r2SCAN meta-GGA predicts that Fe$_5$Ni$_6$Ge (space group #71) has a magnetization M of 1.50 Bohr magnetons per atom.
r2SCAN meta-GGA gives Sc$_2$Ni$_{17}$ (space group #166) a magnetization M of 0.46 Bohr magnetons per atom.
r2SCAN meta-GGA gives Ca$_2$MgP$_2$ (space group #36) a magnetization M of 0.00 Bohr magnetons per atom.
r²SCAN+rVV10 gives Zn$_4$SnO$_5$ (space group #4) a magnetization M of 0.00 Bohr magnetons per atom.
r2SCAN meta-GGA predicts that Na$_2$SrOsO$_5$ (space group #71) has a magnetization M of 0.00 Bohr magnetons per atom.
r2SCAN meta-GGA predicts that GaAsO$_4$ (space group #2) has a magnetization M of 0.00 Bohr magnetons per atom.
r2SCAN meta-GGA gives Mn$_3$IrCu$_4$ (space group #166) a magnetization M of 0.00 Bohr magnetons per atom.
HSE06 hybrid DFT predicts that SrNiTeO$_6$ (space group #149) has a magnetization M of 0.00 Bohr magnetons per atom.